Computed values

[r2SCAN meta-GGA] RuIrO4 [Cmmm]: absorption length at 30.4 nm (TDDFT) = 11.8 nm, absorption length at 58.4 nm (TDDFT) = 6.4 nm, TDDFT reflectance at 30.4 nm = 2 %, TDDFT reflectance at 58.4 nm = 12.3 %